DFT results

formula & space group & system & theory & surface ionisation energy I at the semilocal level [eV] & surface electron affinity at the semilocal level [eV] & expt. \\
\hline
ordered CsMg$_{0.5}$Zn$_{0.5}$As & P$\bar{4}$m2 & (100)-oriented surface & r2SCAN+rVV10 & 3.01 & 2.15 & - \\
periclase (magnesium oxide) & - & (100)-oriented surface, against: Si & r2SCAN+rVV10 & 5.46 & -0.31 & surface ionisation energy = 6.7 eV (rock-salt, (100) face); MgO (rocksalt, Fm-3m): surface electron affinity = 0.85 eV (300 K) \\
α-nickel orthosilicate & - & (100)-oriented surface & r2SCAN+U+rVV10 & 5.71 & 1.82 & - \\
ordered MgTe$_{0.25}$Se$_{0.5}$S$_{0.25}$ & R3m & (01$\bar{1}$8)-oriented surface & r2SCAN+rVV10 & 4.00 & 3.09 & - \\
C2N2 & Pa-3 & (001) surface, atoms: as cut, against: Si & r2SCAN+rVV10 & 9.49 & 4.23 & - \\
Mn2SnO6 & P-31m & (10-11) surface & r2SCAN+rVV10 & 7.49 & 5.71 & - \\
RbBa2PCl2 & P-3m1 & (0001) surface & r2SCAN+rVV10 & 0.79 & -0.81 & - \\
UO2(SeO4) & P21/c & (001) surface & r2SCAN+rVV10 & 8.80 & 6.19 & - \\